Q: What does r²SCAN give for Sc4Ni2GaGe4 (C2/m)?
A: The formation enthalpy is -0.82 eV per atom.

Q: What does r2SCAN+U give for Ca2FeAl2Si4BO16 (P-1)?
A: The C45 is 4.0 GPa, the C46 is 9.2 GPa and the C56 is 6.0 GPa.

Q: What does r²SCAN give for Ag2Co2NpS6 (C2/m)?
A: The electron m* at 17° relative to the a–b plane normal is 1.1 m_0, the electron effective mass along [010] is 1.6 m_0 and the electron effective mass along a direction 17° from [100] is 2.8 m_0.

Q: What does r²SCAN give for Mg3Mo2Al18 (Fd-3m)?
A: The bare Drude plasma energy is 2.00 eV, the lowest plasmon energy is 16.62 eV, the −Re(ε)/Im(ε) at a wavelength of 633 nm is 0.14, the solar absorptance α_s (opaque) is 33 %, the daylight transmittance of a 10 nm film is 11 % and the average interband ε₂ between 800 and 2500 nm is 64.